First-principles data

r2SCAN + SOC run on C18H14F4I2N2S2 (space group P-1) finished: valence-band spin splitting = 0.00 meV, valence-band spin-splitting coefficient α = 0.00 eV Å, spin-splitting energy ΔE (CB) = 0.00 meV, conduction-band spin-splitting coefficient α = 0.00 eV Å
r2SCAN + SOC run on C8H16N6NiO4 (space group P21/c) finished: valence-band spin splitting = 0.00 meV, valence-band spin-splitting coefficient α = 0.00 eV Å, spin-splitting energy ΔE (CB) = 0.00 meV, conduction-band spin-splitting coefficient α = 0.00 eV Å
r2SCAN + SOC run on NaCsSb (space group I4/mmm) finished: valence-band spin splitting = 0.00 meV, valence-band spin-splitting coefficient α = 0.00 eV Å, spin-splitting energy ΔE (CB) = 0.00 meV, conduction-band spin-splitting coefficient α = 0.00 eV Å
r2SCAN + SOC run on K2Zn2O3 (space group P21/c) finished: valence-band spin splitting = 0.00 meV, valence-band spin-splitting coefficient α = 0.00 eV Å, spin-splitting energy ΔE (CB) = 0.00 meV, conduction-band spin-splitting coefficient α = 0.00 eV Å
r2SCAN + SOC run on C5H3ClN2O2 (space group P2_1/c) finished: valence-band spin splitting = 0.00 meV, valence-band spin-splitting coefficient α = 0.00 eV Å, spin-splitting energy ΔE (CB) = 0.00 meV, conduction-band spin-splitting coefficient α = 0.00 eV Å
r2SCAN + SOC run on HfBaLi2Cl8 (space group C2/m) finished: valence-band spin splitting = 0.00 meV, valence-band spin-splitting coefficient α = 0.00 eV Å, spin-splitting energy ΔE (CB) = 0.00 meV, conduction-band spin-splitting coefficient α = 0.00 eV Å
r2SCAN + SOC run on LuNaAs2O7 (space group C2) finished: valence-band spin splitting = 23 meV, valence-band spin-splitting coefficient α = 0.17 eV Å, spin-splitting energy ΔE (CB) = 0.00 meV
r2SCAN + SOC run on SrOHF (space group Pmn2_1) finished: valence-band spin splitting = 0.00 meV, valence-band spin-splitting coefficient α = 0.05 eV Å, spin-splitting energy ΔE (CB) = 0.00 meV
r2SCAN + SOC run on Cd2CaTl3F9 (space group P-3m1) finished: valence-band spin splitting = 0.00 meV, valence-band spin-splitting coefficient α = 0.00 eV Å, spin-splitting energy ΔE (CB) = 0.00 meV, conduction-band spin-splitting coefficient α = 0.00 eV Å
r2SCAN + SOC run on LiBaCoH6 (space group P312) finished: valence-band spin splitting = 100 meV, spin-splitting energy ΔE (CB) = 9 meV, conduction-band spin-splitting coefficient α = 0.09 eV Å
r2SCAN + SOC run on Ag8Se2S (space group Cm) finished: valence-band spin splitting = 34 meV, spin-splitting energy ΔE (CB) = 13 meV
r2SCAN + SOC run on Ca2Cs3I2Cl5 (space group I4/mmm) finished: valence-band spin splitting = 0.00 meV, valence-band spin-splitting coefficient α = 0.00 eV Å, spin-splitting energy ΔE (CB) = 0.00 meV, conduction-band spin-splitting coefficient α = 0.00 eV Å
r2SCAN + SOC run on AcBaO2Br (space group I4mm) finished: valence-band spin splitting = 20 meV, spin-splitting energy ΔE (CB) = 5 meV, conduction-band spin-splitting coefficient α = 0.25 eV Å
r2SCAN + SOC run on Zn3P2S8 (space group P-3m1) finished: valence-band spin splitting = 0.00 meV, valence-band spin-splitting coefficient α = 0.00 eV Å, spin-splitting energy ΔE (CB) = 0.00 meV, conduction-band spin-splitting coefficient α = 0.00 eV Å
r2SCAN + SOC run on PaCa2Rb3S6 (space group C2/m) finished: valence-band spin splitting = 0.00 meV, valence-band spin-splitting coefficient α = 0.00 eV Å, spin-splitting energy ΔE (CB) = 0.00 meV, conduction-band spin-splitting coefficient α = 0.00 eV Å
r2SCAN + SOC run on Sn2CaTe3 (space group P-3m1) finished: valence-band spin splitting = 0.00 meV, valence-band spin-splitting coefficient α = 0.00 eV Å, conduction-band spin-orbit splitting ΔSO = 0.43 eV, spin-splitting energy ΔE (CB) = 0.00 meV, conduction-band spin-splitting coefficient α = 0.00 eV Å